Bi1 Hf2 (space group #139) was studied in r2SCAN, where its average Bader charge of Hf equals 0.57 e and its average Bader charge of Bi equals -1.14 e.

Within r2SCAN, Al1 Ca1 Sc1 (space group #194) is found to have a per-atom electron population of the occupied Sc(3d) states of 1.8, an occupied Sc 3d band center relative to the Fermi level of -1.05 eV, a per-atom electron population of the occupied Al(3p) states of 3.2 and an occupied Al 3p band center relative to the Fermi level of -1.35 eV.

Within r2SCAN+SOC, holes in Mg4Te3Se (space group P-4m2) is found to have a maximum PF/τ at 300 K of 7.2 ×10¹⁰ W/(m K² s), a maximum PF/τ at 600 K of 22 ×10¹⁰ W/(m K² s) and a maximum PF/τ at 900 K of 39 ×10¹⁰ W/(m K² s).

Ga1 In1 Se2 Te2 Zn1 (space group #5) was studied in r2SCAN+SOC, where its thermoelectric power of the undoped crystal at 600 K with density-of-states scattering equals -710 μV/K and its thermoelectric power of the undoped crystal at 900 K with density-of-states scattering equals -569 μV/K.

F2 O4 V3 (space group #31) was studied in r2SCAN+U, where its elastic constant C44 equals 168 GPa, its elastic constant C55 equals 93.0 GPa and its elastic constant C66 equals 87.0 GPa.

an YNi/GaN(000-1) stack was studied in r2SCAN, where its interface energy equals 0.04 J/m2.

KHBr2 (space group R-3m) (-3.6% uniaxial strain along [1-100], other dimensions held) was studied in PBEsol, where its frequency of the lowest Γ-point optical mode (negative values denote imaginary frequencies) equals 56.21 cm-1.

O5 Sc2 Sr2 (space group #12) was studied in r2SCAN, where its harmonic average of the effective mass of holes over crystal directions equals 1.456 m_e.

ZrMn6GaSn5 (space group P-6m2) was studied in r2SCAN, where its average Bader charge of Zr equals 1.39 e, its average Bader charge of Mn equals 0.25 e, its average Bader charge of Ga equals -0.60 e and its average Bader charge of Sn equals -0.45 e.

Within r2SCAN+rVV10, Bi2Te2Se on HfNBr is found to have an E_b of 13.34 meV/Å^2 and an interlayer distance d of 3.604 Å.

Ir1 Ru1 Zn1 (space group #107) was studied in r2SCAN, where its lightness (L*) equals 83, its a* value equals 1, its color parameter b* equals 0.00 and its C* value in CIELAB color space equals 1.

B1 Cr1 F5 (space group #15) was studied in r2SCAN+U shifted to the HSE06 gap, where its RI (long-wavelength limit) equals 1.37, its ion-clamped dielectric constant equals 1.87, its refractive index at 589 nm equals 1.37, its double refraction at long wavelengths equals 0.044, its birefringence at a wavelength of 589 nm equals 0.048 and its V-number equals 83.

Within r2SCAN+rVV10 with HSE06 band edges, interstitial C in 2H-MoS2 (space group P63/mmc) is found to have a zero-phonon line for electron capture in charge state 0 of 0.79 eV, a Franck–Condon shift for electron capture at charge 0 of 0.44 eV, a mean energy of the phonons coupled to electron capture by a center of charge 0 of 23 meV, a Huang–Rhys factor (lower bound) for electron capture in the 0 charge state of 19.4 and a classical nonradiative multiphonon (NMP) barrier for electron capture in charge state 0 of 0.07 eV.

Within r2SCAN+rVV10, As2 Ba3 O1 (space group #55) is found to have an averaged Ba self-IFC of 75 N/m, an averaged As self-IFC of 81 N/m and an averaged O self-IFC of 72 N/m.

Within r2SCAN+rVV10, Bi3 In1 Te6 (space group #160) is found to have a G-modulus of 10.0 GPa, a Young's modulus of 27.0 GPa, a Poisson coefficient of 0.35, a ρ_calc of 7.35 g/cm³, a bulk modulus of elasticity of 27.7 GPa and a Ranganathan–Ostoja-Starzewski anisotropy index of 1.1.

Within r2SCAN, Co5 Fe1 (space group #65) is found to have a ρ_calc of 8.83 g/cm³, an energy above the lowest-energy combination of other phases of 59 meV/atom, a cohesive energy of the solid of 4.73 eV atom⁻¹ and a total density of states (TDOS) at E_F of 0.57 per eV per atom.